Computed values

- InZnAgTe$_{3}$ (I$\bar{4}$2d), (1 0 5) facet: r2SCAN+rVV10 (remark: perhaps lowered by a distortion) surface energy per unit area 0.43 J m-2